Computed values

Formula; Symmetry; Theory; Remark; Result
Na2ReO3; C2/m; r2SCAN meta-GGA; -; volume of the conventional unit cell (24 atoms) 272.9 Å³
Mg4Pb4Te3SSe4; P1; DFT (PBEsol); -; "volume of the conventional unit cell 414.9 Å³; number of formula units Z 1"
InB3Sb4; R3m; DFT-LDA; -; "cell volume (hexagonal axes) 499.7 Å³; number of formula units Z 3; volume per atom 20.82 Å³"
Rb2NiO2; I4/mmm; r2SCAN meta-GGA; -; unit cell volume (Z = 2) 225.8 Å³
TlRhF6; R-3; HSE06 hybrid DFT; -; conventional cell volume (hexagonal axes, 24 atoms) 341.0 Å³
SbB3N3; P-3; r2SCAN+rVV10; -; volume of the conventional unit cell (Z = 2) 193.6 Å³
Cs2Ag2NiPdSe4; Pmm2; DFT (PBEsol); -; "volume of the conventional unit cell (Z = 1) 271.0 Å³; volume per atom 27.10 Å³"
Sc3InSe3S3; R3; HSE06 hybrid DFT; -; volume of the unit cell (hexagonal axes, 30 atoms) 689.4 Å³
MgCd2STe2; C2; r2SCAN0; doubtful; "unit-cell volume 329.3 Å³; number of formula units Z 2; volume per atom 27.45 Å³"
antifluorite lithium telluride; Fm-3m; r2SCAN meta-GGA; -; volume of the unit cell (Z = 4) 276.2 Å³
Cu2Ge2SSe3; Cmmm; PET-OMat-S (machine-learned potential); -; "conventional cell volume (16 atoms) 300.4 Å³; volume per atom 18.78 Å³"
IrRh2Co5; I4/mmm; DFT (PBEsol); -; unit cell volume (Z = 2) 188.0 Å³
ZrTiC2; P4/mmm; DFT (PBE); -; "cell volume V 46.96 Å³; number of formula units Z 1; volume per atom 11.74 Å³"
V5Cu; Cmmm; DFT (PBEsol); -; volume of the conventional unit cell (12 atoms) 152.1 Å³
Fr6BaCl8; Fm-3m; r2SCAN+rVV10; -; "unit cell volume 2794 Å³; number of atoms in the cell 60"
Hf4GaS8; F-43m; MS0; -; unit cell volume (52 atoms) 1126 Å³
Nb3MoRu2; P4/mmm; r2SCAN+rVV10; -; "unit cell volume 95.98 Å³; number of atoms in the cell 6"
CdMg2STe2; C222; DFT (PBEsol); -; "volume of the conventional unit cell 317.1 Å³; number of formula units Z 2"
C6H13ClN2; Cmc2_1; DFT-LDA; -; "unit cell volume 643.8 Å³; number of formula units Z 4"
Be4Zn2S3Se3; P3m1; HISS; -; "unit cell volume (12 atoms) 208.9 Å³; volume per atom 17.41 Å³"
erlichmanite (osmium disulfide); -; PET-MAD-S 1.6 (machine-learned potential); -; "unit cell volume 179.5 Å³; number of atoms in the cell 12; volume per atom 14.96 Å³"
ordered Sc0.5Al0.5N; P4/mmm; DFT (PBEsol); -; "cell volume (4 atoms) 39.61 Å³; volume per atom 9.903 Å³"
Ba2Ag2TeSeF2; P4mm; r2SCAN meta-GGA; -; "volume of the conventional unit cell 190.3 Å³; number of formula units Z 1"
Na2UZr2S6; C2/m; r2SCAN meta-GGA; -; "unit-cell volume 505.6 Å³; number of formula units Z 2; volume per atom 22.98 Å³"